First-principles data

NiRu2Mo in P4/mmm, tetragonal by BEEF-vdW -> unit-cell volume (Z = 1) 54.53 Å³
Zn3Pt3Pd5 in Cm, monoclinic by GGA-PBEsol -> unit-cell volume (22 atoms) 316.0 Å³
lonsdaleite germanium by GFN1-xTB (tight binding) -> unit-cell volume 97.39 Å³, number of atoms in the cell 4
Zn2In in I4/mmm, tetragonal by GGA-PBEsol -> unit-cell volume (Z = 2) 107.7 Å³
AgAu3Al2 in Amm2 by EAM (force field) -> unit-cell volume (12 atoms) 208.0 Å³
Cu2BiYS4 in Pm, monoclinic by r²SCAN -> unit-cell volume (Z = 1) 167.1 Å³
Ta4BaS6 in P4/mmm, tetragonal by r²SCAN -> unit-cell volume 219.0 Å³, number of atoms in the cell 11
SrGe2 in P-3m1 by r²SCAN -> unit-cell volume (3 atoms) 76.11 Å³